According to PET-OMAD-S (machine-learned potential), Cd6ZnS7 (cadmium zinc sulfide) (space group Cm, #8) (under +1.12% shear between [100] and [010]) has a strain energy of 0.244 meV/atom and a shear component of the stress tensor of 0.292 GPa.

According to PBE, cooperite (PtS) (ε_[001] = +1%, uniaxial) has a strain energy of 1.006 meV/atom and an axial stress under uniaxial loading (tensile positive) of 1.675 GPa.

At the PET-OMAD-S (machine-learned potential) level, NiAs-type AuSn ((11-20) plane strained biaxially by +2%) shows a strain energy of 5.522 meV/atom and a mean in-plane stress (negative in compression) of 1.917 GPa.

According to rigid-ion Morse (force field), Li2O (space group Fm-3m) (+2.4% biaxial strain in the (111) plane, other dimensions held) has a strain energy of 8.018 meV/atom and a mean in-plane stress (negative in compression) of 6.074 GPa.

At the PBE+U level, ZnGeN2 (space group R-3m, #166) (+1% (0001) biaxial strain, out-of-plane dimension fixed) shows a strain energy of 3.059 meV/atom and a mean in-plane stress (negative in compression) of 5.143 GPa.

At the PBEsol level, fluorite-type SrF2 ((001) plane strained biaxially by -2.4%) shows a strain energy of 8.962 meV/atom and a mean in-plane stress (negative in compression) of -3.464 GPa.

At the WC level, wurtzite BP (-3.6% (11-20) biaxial strain, out-of-plane dimension fixed) shows a strain energy of 48.83 meV/atom and a mean in-plane stress (negative in compression) of -19.54 GPa.

According to LDA, greenockite (CdS) ((0001) plane strained biaxially by +2.4%) has a strain energy of 8.499 meV/atom and a mean in-plane stress (negative in compression) of 2.403 GPa.